Computed values

r2SCAN with HSE06 band edges gives a Te interstitial in ordered BeTe₀.₅Se₀.₅ (I-42d) (growth conditions most conducive to defect formation) a formation energy with Fermi level at valence band top (charge +2) of 3.49 eV and a formation energy with Fermi level at valence band top (charge +1) of 3.90 eV.

r2SCAN with HSE06 band edges gives an O interstitial in α-Al₂O₃ (R-3c) (growth conditions most conducive to defect formation) (remark: further charges may be stable) a formation energy with Fermi level at valence band top (charge +1) of 3.88 eV, a formation energy with Fermi level at valence band top (charge 0) of 5.12 eV, a formation energy with Fermi level at valence band top (charge -1) of 9.70 eV and a formation energy with Fermi level at valence band top (charge -2) of 13.76 eV.